Simulation summary

MgAg5 in #189 | HSE06 | volume of the conventional unit cell: 107.1 Å³ | number of formula units Z: 1
Ta2NbC3 in #63 | r2SCAN | volume of the conventional unit cell (24 atoms): 268.4 Å³ | volume per atom: 11.18 Å³
rutile GeO2 in P42/mnm | PET-MAD-S 1.6 (machine-learned potential) | volume of the conventional unit cell (6 atoms): 55.87 Å³
Ni3Si5As in #156 | LDA | volume of the conventional unit cell: 119.7 Å³ | number of formula units Z: 1 | volume per atom: 13.30 Å³